Computed values

orthorhombic HfPd6Pt5 [No. 71] by r2SCAN -> mean Bader effective charge QB of Hf 1.93 e, mean Bader effective charge QB of Pd -0.06 e, mean Bader effective charge QB of Pt -0.31 e
C24H20N2O10Pb2 [P-1] by r2SCAN+rVV10 -> mean Bader effective charge QB of N -1.28 e, mean Bader effective charge QB of H 0.17 e, mean Bader effective charge QB of Pb 1.49 e, mean Bader effective charge QB of C 0.36 e, mean Bader effective charge QB of O -1.25 e
monoclinic AcCO [No. 12] by r2SCAN -> mean Bader effective charge QB of Ac 2.22 e, mean Bader effective charge QB of C -0.77 e, mean Bader effective charge QB of O -1.45 e
tetragonal Au4Ba5Mg4 [No. 87] by r2SCAN -> mean Bader effective charge QB of Ba 1.00 e, mean Bader effective charge QB of Mg 1.09 e, mean Bader effective charge QB of Au -2.34 e
Mg3VN3 [Cmcm] by r2SCAN -> mean Bader effective charge QB of Mg 1.69 e, mean Bader effective charge QB of V 0.98 e, mean Bader effective charge QB of N -2.02 e
Rb2Mo2O5(C2O4)2·2H2O [P21/c] by r2SCAN+U+rVV10 -> mean Bader effective charge QB of Rb 0.91 e, mean Bader effective charge QB of Mo 2.83 e, mean Bader effective charge QB of H 0.65 e, mean Bader effective charge QB of C 1.74 e, mean Bader effective charge QB of O -1.14 e
KAg2AsO4 [I-42m] by r2SCAN -> mean Bader effective charge QB of K 0.85 e, mean Bader effective charge QB of Ag 0.64 e, mean Bader effective charge QB of As 2.75 e, mean Bader effective charge QB of O -1.22 e
orthorhombic Au4Sr2Zn5 [No. 69] by r2SCAN -> mean Bader effective charge QB of Sr 1.43 e, mean Bader effective charge QB of Au -0.97 e, mean Bader effective charge QB of Zn 0.21 e
orthorhombic Al2B2Ni3 [No. 65] by r2SCAN -> mean Bader effective charge QB of Ni -0.87 e, mean Bader effective charge QB of Al 1.88 e, mean Bader effective charge QB of B -0.57 e
Sr12Co10O27 [P1] by r2SCAN+U -> mean Bader effective charge QB of Sr 1.61 e, mean Bader effective charge QB of Co 1.41 e, mean Bader effective charge QB of O -1.24 e
rhombohedral Ca2Zn7 [No. 166] by r2SCAN -> mean Bader effective charge QB of Ca 1.34 e, mean Bader effective charge QB of Zn -0.38 e
Ca3Cu2Sn3 [C2/m] by r2SCAN -> mean Bader effective charge QB of Ca 1.35 e, mean Bader effective charge QB of Cu -0.57 e, mean Bader effective charge QB of Sn -0.97 e